Simulation summary

r2SCAN+rVV10 predicts that P4/nmm Ta2Se(001) on F-43m SiC(110) has a shortest nearest-neighbour distance across the interface of 3.00 Å and an interfacial dipole shift of -1.18 eV.
r2SCAN+rVV10 predicts that Im-3m Nb(100) on Pnma GeSe(100) has a shortest nearest-neighbour distance across the interface of 2.48 Å and an interfacial dipole shift of -0.04 eV.
r2SCAN+rVV10 predicts that P41212 SiO2(100) on Fm-3m HfO2(110) has a shortest nearest-neighbour distance across the interface of 1.62 Å.
r2SCAN+rVV10 gives rhombohedral LaAlO$_{3}$ (01$\bar{1}$2) on an anti-PbCl2-type Cs$_{2}$S (100) substrate a shortest nearest-neighbour distance across the interface of 2.69 Å.
r2SCAN+rVV10 gives cubic TiW (100) [bcc (100)] on a tetragonal NbAs (001) substrate a shortest nearest-neighbour distance across the interface of 2.38 Å.
r2SCAN+rVV10 gives P-62m TaN(11-20) on Fm-3m TiN(100) a shortest nearest-neighbour distance across the interface of 2.04 Å.
r2SCAN+rVV10 gives tetragonal Nb$_{5}$Si$_{3}$ (110) on a brownmillerite-type Ca$_{2}$Al$_{2}$O$_{5}$ (010) substrate a shortest nearest-neighbour distance across the interface of 1.99 Å and an interfacial dipole shift of 0.774 eV.
r2SCAN+rVV10 gives orthorhombic Co$_{2}$Si (100) on a cubic Cs$_{2}$SnCl$_{6}$ (100) substrate a shortest nearest-neighbour distance across the interface of 2.38 Å and an interfacial dipole shift of 1.16 eV.
r2SCAN+rVV10 predicts that tetragonal YSi$_{2}$ (101) on a cubic ZrO$_{2}$ (111) substrate has a shortest nearest-neighbour distance across the interface of 1.76 Å and an interfacial dipole shift of 0.14 eV.
r2SCAN+rVV10 predicts that cubic TmAu (110) on a cubic Ge (110) substrate has a shortest nearest-neighbour distance across the interface of 2.69 Å and an interfacial dipole shift of -0.932 eV.
r2SCAN+rVV10 gives Im-3m W(110) on Cmce BaB2Se6(001) a shortest nearest-neighbour distance across the interface of 2.48 Å and an interfacial dipole shift of -0.12 eV.
r2SCAN+rVV10 predicts that cubic SrO (100) on an orthorhombic Sr$_{3}$GeO (010) substrate has a shortest nearest-neighbour distance across the interface of 2.38 Å and an interfacial dipole shift of -1.00 eV.